Calculated properties

PBEsol predicts that Er2NiBi2 [R3m] has a cell volume V (hexagonal axes) of 371.6 Å³ and a number of atoms in the cell of 15.

r²SCAN predicts that wurtzite gallium nitride has a cell volume V (Z = 2) of 45.75 Å³.

r²SCAN gives hexagonal ZrO [P-62m] a cell volume V of 77.22 Å³ and a number of atoms in the cell of 6.

HSE06 gives Li2Cu2O3 [Immm] a cell volume V of 152.3 Å³, a number of formula units Z of 2 and a volume per atom of 10.88 Å³.

r²SCAN+rVV10 predicts that MoSTe [P3m1] has a cell volume V (9 atoms) of 194.5 Å³.

PBEsol gives fluorite-type platinum dialuminide a cell volume V (12 atoms) of 204.9 Å³.

PBEsol gives CaAg2CuF8 [I-4] a cell volume V of 302.7 Å³ and a number of formula units Z of 2.

r²SCAN+rVV10 gives cesium magnesium chloride [P63/mmc] a cell volume V (10 atoms) of 274.0 Å³.

HSEsol gives α-potassium nitrate [Pnma] a cell volume V of 310.6 Å³ and a number of formula units Z of 4.

PBEsol predicts that ZnCd7Te8 [P3m1] has a cell volume V (16 atoms) of 533.2 Å³.

PBEsol predicts that SrPbSn2O6 [I-42m] has a cell volume V of 267.3 Å³ and a number of formula units Z of 2.

HSE06 predicts that Li3NbO4 [I-43m] has a cell volume V (Z = 8) of 590.7 Å³.

PET-OMAD-S (machine-learned potential) predicts that IrCu2 [P-3m1] has a cell volume V of 37.54 Å³ and a number of formula units Z of 1.

HSE06 predicts that Ti6AuPd [Pm-3] has a cell volume V (Z = 1) of 129.1 Å³.

PBEsol gives Ru4Ge3Si [R3] a cell volume V (hexagonal axes) of 331.2 Å³ and a number of formula units Z of 3.

r²SCAN gives Mg2Ti4N3 [R-3m] a cell volume V (hexagonal axes) of 348.3 Å³ and a number of atoms in the cell of 27.

r²SCAN predicts that potassium metagermanate [Cmc21] has a cell volume V (Z = 4) of 433.4 Å³ and a volume per atom of 18.06 Å³.

r²SCAN predicts that Ga3NSb2 [I-4m2] has a cell volume V of 263.3 Å³, a number of atoms in the cell of 12 and a volume per atom of 21.94 Å³.

PBEsol gives V2Mo3 [R-3m] a cell volume V (hexagonal axes, Z = 3) of 215.3 Å³ and a volume per atom of 14.35 Å³.

r²SCAN gives Sc2ZrTaN5 [P63/mmc] a cell volume V (Z = 2) of 220.3 Å³.

r²SCAN gives FeB-type hafnium monosilicide [Pnma] a cell volume V of 135.1 Å³ and a number of formula units Z of 4.

PBE gives Cu3Sn [P63/mmc] a cell volume V (8 atoms) of 117.4 Å³.

r²SCAN+D3(BJ)-ATM predicts that Ba4N2HBr [R-3m] has a cell volume V (hexagonal axes, Z = 3) of 630.5 Å³.

PBE gives SrP [P-62m] a cell volume V of 342.8 Å³, a number of formula units Z of 6 and a volume per atom of 28.57 Å³.